Simulation summary

r2SCAN gives LaTaON2 (lanthanum tantalum oxynitride) [P1, #1] a cell volume of 532.4 Å³ and a number of atoms in the cell of 40.

PBEsol gives YIn2N3 [Immm, #71] a cell volume of 158.0 Å³ and a number of formula units Z of 2.

r2SCAN+U predicts that double perovskite Ba2MnMoO6 has a cell volume (Z = 4) of 551.6 Å³.

r2SCAN gives Am2Ge2O7 [Fd-3m] a cell volume of 1031 Å³, a number of formula units Z of 8 and a volume per atom of 11.72 Å³.

SCAN predicts that Bi2O2Se (bismuth oxyselenide) [I4/mmm, #139] has a cell volume (Z = 2) of 185.4 Å³.

vdW-DF-C09 gives KAg2AlF6 [Fm-3m] a cell volume of 580.7 Å³ and a number of formula units Z of 4.

r2SCAN predicts that AgZn2AlS4 [I-42m, #121] has a cell volume (16 atoms) of 326.1 Å³ and a volume per atom of 20.38 Å³.

r2SCAN gives Cs2TaNbO6 [P4/mmm, #123] a cell volume of 139.4 Å³, a number of atoms in the cell of 10 and a volume per atom of 13.94 Å³.

r2SCAN+rVV10 gives orthorhombic calcium titanium trioxide [Pnma, #62] a cell volume (20 atoms) of 221.0 Å³.

PBE predicts that Ag2Cd [Immm, #71] has a cell volume of 112.7 Å³ and a number of formula units Z of 2.

PET-OMat-S (machine-learned potential) gives NpO2 (neptunia) [Fm-3m, #225] a cell volume of 157.6 Å³ and a number of formula units Z of 4.

r2SCAN predicts that NaRuO3 [Pnna, #52] has a cell volume of 233.8 Å³ and a number of formula units Z of 4.

r2SCAN gives TiGe2O6 [P42/mnm] a cell volume (18 atoms) of 174.4 Å³ and a volume per atom of 9.690 Å³.

PBEsol predicts that TaN (tantalum(III) nitride) [P63/mmc, #194] has a cell volume of 84.99 Å³, a number of atoms in the cell of 8 and a volume per atom of 10.62 Å³.

HISS+SOC predicts that HfZr5O6 [P-62m, #189] has a cell volume of 151.2 Å³ and a number of formula units Z of 1.

r2SCAN predicts that NaEuAlH6 [F-43m, #216] has a cell volume of 387.4 Å³, a number of atoms in the cell of 36 and a volume per atom of 10.76 Å³.

vdW-DF3-opt1 gives RuPt [R-3m, #166] a cell volume (hexagonal axes, Z = 6) of 172.5 Å³.

r2SCAN gives Ta6AlGe [Pm-3] a cell volume of 137.7 Å³ and a number of formula units Z of 1.

r2SCAN gives YScSn [P4/nmm, #129] a cell volume (Z = 2) of 159.2 Å³ and a volume per atom of 26.53 Å³.

r2SCAN+rVV10 gives GaCrO3 [R3c, #161] a cell volume (hexagonal axes, 30 atoms) of 288.9 Å³ and a volume per atom of 9.630 Å³.

PBE gives Mn2Fe3PtNi4 [P4mm] a cell volume of 123.0 Å³, a number of atoms in the cell of 10 and a volume per atom of 12.30 Å³.

r2SCAN gives LiTaNb2 [Cmme, #67] a cell volume (16 atoms) of 293.4 Å³ and a volume per atom of 18.34 Å³.

PBE predicts that Cr2Rh4ZnGe [P4/mmm, #123] has a cell volume of 110.2 Å³ and a number of atoms in the cell of 8.

PBEsol predicts that W2Ga [Fmmm, #69] has a cell volume of 182.9 Å³ and a number of formula units Z of 4.